Al1 La4 N1 Sb1 (Cmcm) was studied in r2SCAN+rVV10, where its worst-axis ρ<sub>0λ</sub> equals 44.0 ×10⁻¹⁶ Ω m² and its transport spin polarisation equals 0.0 %.
Ca2NiCoN2 (Pmmm) was studied in DFT-r2SCAN, where its net spin moment equals 0.0 Bohr magnetons per atom.
Cu2InAlS4 (I-4) was studied in ensemble Monte Carlo (on r2SCAN's valleys corrected by HSE06), where its average electron velocity over the first 50 nm at 100 kV/cm and 600 K equals 1.48 10⁷ cm/s and its electron drift velocity v<sub>d</sub> (E = 100 kV/cm, T = 600 K) equals 1.01 10⁷ cm/s.
Cl6 Cr1 Na2 (P2<sub>1</sub>/c) was studied in r2SCAN+U, where its calculated E<sub>g</sub>^dir equals 0.27 eV.
Au1 Pd4 (Immm) was studied in DFT-PBEsol, where its electronic density of states near the Fermi level (within about 0.2 eV) equals 1.809 states/eV per atom, its shear modulus (VRH average) equals 47.37 GPa, its E<sub>VRH</sub> equals 131.6 GPa, its Poisson's ratio ν<sub>H</sub> in the Hill approximation equals 0.389, its polycrystalline longitudinal sound velocity equals 4.357 km/s and its aggregate shear-wave velocity V<sub>S</sub> equals 1.855 km/s.
Within DFT-r2SCAN, Cl2 Cu3 O4 Sr2 (I4/mmm) (at T = 600 K) is found to have a cubic anharmonic force as a percentage of the harmonic force at classical thermal displacements of 28, a percent of heat-carrying phonon scattering due to four-phonon processes of 16 and a coherence contribution to lattice thermal conductivity in percent of 18.
cubic AlAs(110) on top of tetragonal CuGaSe<sub>2</sub>(110) was studied in r2SCAN+rVV10 with HSE06 band edges, where its hole barrier from AlAs into CuGaSe<sub>2</sub> equals -0.12 eV.
Ba8Rh3Au (R-3m) was studied in r2SCAN+rVV10, where its rigidity modulus equals 6.3 GPa, its elastic modulus equals 16.2 GPa, its lateral contraction ratio ν equals 0.29, its crystal density equals 5.24 g/cm³, its bulk modulus equals 11.0 GPa and its A^U equals 1.6.
Within DFT-r2SCAN, Pd1 Sc1 Zn4 (F-43m) is found to have a DOS at E<sub>F</sub> of 0.74 per eV per atom.
Within DFT-r2SCAN, Co2 Fe3 Pt3 (Immm) is found to have an elastic constant C<sub>11</sub> of 271 GPa, an elastic constant C<sub>12</sub> of 195 GPa, an elastic constant C<sub>13</sub> of 189 GPa, an elastic constant C<sub>22</sub> of 241 GPa, an elastic constant C<sub>23</sub> of 178 GPa and an elastic constant C<sub>33</sub> of 270 GPa.
TiTaN (P3m1) was studied in DFT-HSE06, where its bandgap calculated with spin–orbit coupling (SOC) equals 0.00 eV.
Ag3MnPd3O8 (C2/m) was studied in DFT-r2SCAN, where its volume dependence of the magnetic moment, ∂ln m/∂ln V equals 0.11 and its bulk modulus equals 67.1 GPa.
Ga1 N1 Ti2 (R3m) was studied in DFT-r2SCAN (remark: metallic, and in good metals electrons carry most of the heat), where its electronic thermal conductivity κ<sub>e</sub> at room temperature estimated using the Wiedemann-Franz law equals 31 W/(m K), its B/G equals 1.42, its longitudinal wave speed c<sub>L</sub> equals 7.55 km/s, its transverse wave speed c<sub>T</sub> equals 4.56 km/s, its Debye velocity equals 5.04 km/s, its characteristic Debye temperature Θ equals 639 K and its κ<sub>ph</sub>,min equals 1.7 W/(m K).
C1 Gd1 Sn1 (P4/nmm) was studied in MACE-MPA-0 (machine-learned potential) (remark: without LO-TO splitting), where its highest optical phonon frequency at Γ equals 452 1/cm.
Within r2SCAN+rVV10, As4 Ba2 Sr1 (Fdd2) is found to have a mean Bader effective charge Q<sub>B</sub> of Ba of 1.31 e, a mean Bader effective charge Q<sub>B</sub> of Sr of 1.43 e and a mean Bader effective charge Q<sub>B</sub> of As of -1.01 e.
An Ag-on-Cd antisite defect (AgCd) in Ag1 Cd1 In1 S3 (Cm) (at the allowed chemical potentials that minimize its formation energy) was studied in r2SCAN+rVV10 with HSE06 band edges, where its defect formation enthalpy with the Fermi energy at midgap equals 0.34 eV.
The (11-20) surface of ErPd3Zn2 (P-3m1) was studied in DFT-r2SCAN, where its work function equals 4.0 eV.
Within DFT-r2SCAN, O2 Te1 Yb2 (P-3m1) is found to have a N(E<sub>F</sub>) including spin-orbit coupling of 2.81 per eV per atom.
Within MACE-MPA-0 (machine-learned potential), ZnS (P3m1) (+2% biaxial strain in the (11-20) plane) is found to have a strain energy of 6.412 meV per atom and a ⟨σ<sub>∥</sub>⟩ (tension positive) of 2.521 GPa.
Cr2 Hf1 N5 Ti2 (R3m) ((10-10) in-plane biaxial strain of -3.6%, no out-of-plane cell relaxation) was studied in PBEsol+DMFT, where its largest paramagnetic-state d-shell local moment at long times equals 1.927 μB and its maximum short-time (τ = 0) d-shell moment equals 2.453 μB.
Ag4 Hf1 Te4 (I-42m) was studied in DFT-r2SCAN, where its a-axis lattice thermal conductivity at room temperature (r2SCAN, phonon BTE) equals 0.90 W/(m K), its lattice thermal conductivity along the b axis at room temperature (BTE, r2SCAN) equals 0.90 W/(m K), its lattice contribution to the c-axis thermal conductivity at room temperature from Boltzmann transport theory at the r2SCAN level equals 0.60 W/(m K), its thermal-conductivity-weighted median phonon mean free path at room temperature from r2SCAN BTE calculations equals 64.5 nm, its κ<sub>L</sub> (avg., isotopically pure, 300 K, r2SCAN-BTE) equals 0.80 W/(m K) and its relative weight of four-phonon processes in the scattering of heat-conducting phonons at room temperature (r2SCAN Boltzmann transport) equals 24.1 %.
Within r2SCAN+rVV10, Tl2ZnSnS4 (I-42m) is found to have a mean Tl Bader volume of 26.1 Å³, a mean Zn Bader volume of 13.3 Å³, a mean Sn Bader volume of 17.5 Å³ and a mean S Bader volume of 27.8 Å³.
Within DFT-r2SCAN, Ba1 Pd3 S4 (Pm-3n) is found to have a solar-weighted absorptance of an optically thick sample of 58 %, a visible transmittance T<sub>vis</sub> at a film thickness of 10 nm of 35 % and a mean ε2 over 800–2500 nm (interband only, no Drude term) of 15.
Within DFT-HSE06, P on Si's site in amorphous Hf2Si2O5N2 (mean over sites) (remark: this method failed its lab check in oxides; a learned potential made the glass; the carrier often lies away from the defect) is found to have a (0/1+) level relative to the valence band maximum of 3.69 eV, a (0/1+) level's depth below the conduction band minimum of 0.70 eV, a (1−/0) level relative to the valence band maximum of 2.65 eV and a (1−/0) level's depth below the conduction band minimum of 1.73 eV.
BaSrPd4 (F-43m) was studied in DFT-r2SCAN, where its plasma energy equals 2.41 eV, its Fermi-surface rms average of v<sub>F</sub> equals 4.21 ×10⁵ m/s and its resistivity–mean free path product (ρλ) equals 41.2 ×10⁻¹⁶ Ω m².
BaPd2PtIn4 (R-3m) was studied in DFT-r2SCAN, where its mean Ba Bader volume equals 30.9 Å³, its mean Pd Bader volume equals 22.9 Å³, its mean Pt Bader volume equals 21.3 Å³ and its mean In Bader volume equals 22.5 Å³.
Al1 Mn1 Nb1 Ru1 (F-43m) was studied in DFT-r2SCAN, where its rigidity modulus equals 67.1 GPa, its elastic modulus equals 177 GPa, its lateral contraction ratio ν equals 0.32, its crystal density equals 7.75 g/cm³, its bulk modulus equals 162 GPa and its A^U equals 2.5.
A random solid solution of Ni<sub>0.875</sub>Zn<sub>0.125</sub>TiO<sub>3</sub> (R-3) was studied in DFT-HSE06, where its calculated band gap equals 4.3 eV.
Al1 Co2 Ti1 (Fm-3m) (using the TiAg<sub>2</sub>Al cell parameters) was studied in DFT-r2SCAN (remark: doubtful), where its lowest zone-center optical phonon frequency (negative if imaginary) equals 108.4 1/cm.
Mg(HSO<sub>4</sub>)<sub>2</sub>·H<sub>2</sub>O (P2<sub>1</sub>/c) was studied in r2SCAN+rVV10, where its b-axis hole effective mass equals 9.6 mₑ and its a-axis hole effective mass equals 17 mₑ.
Au5 Sn1 Sr6 (Immm) was studied in DFT-r2SCAN, where its imaginary part of the interband dielectric function at 3 eV equals 5.7 and its imaginary part of the interband dielectric function at 5 eV equals 4.0.
O1 Sc1 Zr3 (Pm-3m) was studied in DFT-r2SCAN, where its ρ(300 K) equals 50 uOhm cm.